CuSeO4 (C2/c); r2SCAN+U; unit-cell volume (24 atoms) 341.5 Å³; volume per atom 14.23 Å³
Rb2PbUTe4 (P2/m); r2SCAN+rVV10; cell volume (8 atoms) 310.4 Å³
K2CoI2Br2 (P-4); r2SCAN+U; unit cell volume 620.5 Å³; number of atoms in the cell 14; volume per atom 44.32 Å³
orthorhombic NiGe; RPBE; volume of the conventional unit cell 112.9 Å³; number of formula units Z 4
ordered In0.2Ga0.8As (I-4); GGA-PBEsol; cell volume V 473.7 Å³; number of atoms in the cell 20; volume per atom 23.69 Å³
Y2PdZn (P4/mmm); r2SCAN-L; conventional cell volume (4 atoms) 88.17 Å³
Ga (R-3m); BEEF-vdW; unit cell volume (hexagonal axes) 176.2 Å³; number of atoms in the cell 9
Sc2PtO2 (I4/mmm); WC; conventional cell volume (Z = 2) 139.7 Å³; volume per atom 13.97 Å³
Ge4PbC3 (P3m1); HISS+SOC; unit cell volume (8 atoms) 125.9 Å³; volume per atom 15.73 Å³
IrAsF6 (R-3); mBEEF; cell volume (hexagonal axes) 323.7 Å³; number of atoms in the cell 24
La2PdAl3 (P63/mmc); r²SCAN; unit-cell volume 258.1 Å³; number of atoms in the cell 12; volume per atom 21.51 Å³
SrHfP2O8 (P-3); SevenNet-l3i5 (machine-learned potential); volume of the unit cell 173.0 Å³; number of formula units Z 1
AgNiAlBr6 (R3); r²SCAN; volume of the conventional unit cell (hexagonal axes) 724.4 Å³; number of formula units Z 3
CdZnCl2Br2 (Cm); PET-OMAD-S+D3(BJ) (machine-learned potential); cell volume 280.8 Å³; number of atoms in the cell 12; volume per atom 23.40 Å³
Li2EuGeS4 (I-42m); r²SCAN; unit cell volume 327.5 Å³; number of formula units Z 2
ordered W0.5Mo0.5Se2 (P-6m2); PET-OMAD-S+D3(BJ) (machine-learned potential); unit cell volume 112.5 Å³; number of atoms in the cell 6
Ti6GaC4 (Cmcm); r²SCAN; cell volume (44 atoms) 525.8 Å³; volume per atom 11.95 Å³
Sr2Ni5Ge4 (C2/m); r²SCAN; cell volume 387.4 Å³; number of formula units Z 2
Mn2SbBr (R3m); DFT-LDA; volume of the conventional unit cell (hexagonal axes, Z = 3) 254.8 Å³
ordered Si0.5Ge0.5 (Pmma); GGA-PBE; unit cell volume (4 atoms) 87.91 Å³; volume per atom 21.98 Å³
AuInSn (Pmn21); MACE-MPA-0 (machine-learned potential); cell volume V (Z = 2) 152.4 Å³; volume per atom 25.41 Å³
HgS (P42/mnm); HSE; unit-cell volume 218.8 Å³; number of formula units Z 4; volume per atom 27.35 Å³
NaLiMgC2O6 (R3); SevenNet-0 (machine-learned potential); unit-cell volume (hexagonal axes, Z = 3) 349.9 Å³
Au4Al3 (I4/mmm); EAM (force field) (remark: doubtful: it relaxed to a cell whose proportions differ from the given one's by over 8%); unit cell volume (Z = 2) 244.6 Å³